Calculated properties

Calculations on Immm Nb3B4(001) on P-3m1 La2O3(0001) with r2SCAN+rVV10 (remark: this method failed a lab check: work of separation) yield a work of separation W$_{sep}$ of 2.27 J/m².